α-stannous sulfide (space group Pnma), (001) biaxial strain, ε = +1.6%
functional: LAK
remark: doubtful
m$_e$*: 0.28 mₑ
experimental value: unstrained SnS (Pnma): electron mass 0.45 m_e (density-of-states, approximate)

ordered AuBr$_{1.5}$Cl$_{0.5}$ (space group Pm), at 4 GPa
functional: r2SCAN+D3(BJ)
remark: without LO-TO splitting
maximum zone-center phonon frequency (no LO-TO splitting): 244 cm⁻¹